## Cs2I7Pb2Rb (space group I4/mmm, tetragonal)
r2SCAN+rVV10 results
theoretical smallest direct band-gap energy Eg,dir: 2.02 eV
theoretical band-gap energy (incl. SOC): 1.07 eV

## ClCuI2 (space group P2_1/m, monoclinic)
r2SCAN+rVV10 results
zz component of the Cu electric-field-gradient tensor in its principal axis system: -4.98 ×10²¹ V/m²
EFG asymmetry parameter η at the Cu site: 0.15
size of the Cu NMR quadrupolar coupling CQ: 26.5 MHz
maximum copper nuclear quadrupole resonance (NQR) frequency: 13.3 MHz
zz component of the I electric-field-gradient tensor in its principal axis system: 114 ×10²¹ V/m²
EFG asymmetry parameter η at the I site: 0.39